Simulation summary

monoclinic ZrS3 (001) with a cubic InP (110) overlayer / r²SCAN+rVV10 / ideal work of separation: 0.237 J m-2 / shortest distance across the interface: 3.27 angstrom / interface dipole: 0.140 eV
tetragonal SnO (001) with a monoclinic Ta2O5 (110) overlayer / r²SCAN+rVV10 / ideal work of separation: 0.52 J m-2 / shortest distance across the interface: 2.94 angstrom / interface dipole: 0.82 eV
tetragonal Zr3GeO8 (101) with a hexagonal Zr (10-11) overlayer, coincidence cell 2 / r²SCAN+rVV10 (remark: this method failed a lab check: work of separation) / ideal work of separation: 2.77 J m-2
hexagonal MoTe2 (0001) with a rhombohedral InF3 (0001) overlayer / r²SCAN+rVV10 / ideal work of separation: 0.0730 J m-2 / shortest distance across the interface: 2.86 angstrom / interface dipole: 1.39 eV
F-43m LuNiSb(110) on Fm-3m HfO2(110) / r²SCAN+rVV10 / ideal work of separation: 2.08 J m-2 / shortest distance across the interface: 2.07 angstrom / interface dipole: 1.75 eV
I4mm Pb2ZrTiO6(110) [perovskite (100)] on Fm-3m KF(100) / r²SCAN+rVV10 / ideal work of separation: 0.78 J m-2 / shortest distance across the interface: 2.11 angstrom / interface dipole: 3.19 eV
tetragonal BaTiO3 (100) with a Td-TaIrTe4 (001) overlayer / r²SCAN+rVV10 (remark: this method failed a lab check: work of separation) / ideal work of separation: 0.45 J m-2
tetragonal ZnSiAs2 (110) with an α-V3S (110) overlayer / r²SCAN+rVV10 (remark: this method failed a lab check: work of separation) / ideal work of separation: 2.03 J m-2